Simulation summary

L10 CoPt (P4/mmm) by DFT-PBE → D_calc 15.60 g/cm^3, formation energy ΔEcp relative to the most competing phases -9 meV per atom, energy of cohesion 5.36 eV/atom, D(EF) 1.04 per eV per atom [measured: CoPt (phase not stated): density 15.7 g/cm³ (X-ray density)]
Co4MnPr (Cmmm, No. 65) by DFT-r2SCAN → D_calc 7.81 g/cm^3, D(EF) 0.66 per eV per atom
K2Li2Se4Ti (P2/c, No. 13) by DFT-r2SCAN → D_calc 3.20 g/cm^3, formation energy ΔEcp relative to the most competing phases -21 meV per atom, energy of cohesion 3.65 eV/atom
CuPdTeSe3 (Pc) by DFT-r2SCAN → D_calc 6.71 g/cm^3, formation energy ΔEcp relative to the most competing phases 30 meV per atom, energy of cohesion 3.18 eV/atom, D(EF) 0.40 per eV per atom